DFT results

Compound, Space group, Method, Average volume per atom [A^3/atom]
Dy6WO12, P21/c, r²SCAN, 13.6
tetragonal Ca5Cu2Zn, I4/mcm, r²SCAN, 27.7
rhombohedral In5Ga2P3Sb4, R3m, r²SCAN, 29.4
tetragonal Y2CuAl, P4/mmm, HSE12s, 22.7